At the r²SCAN level, Hf4TaRu5 [P4/mmm] shows a real part ε1 of the complex permittivity for 633 nm light of 10 and an ε2 at 633 nm of 22.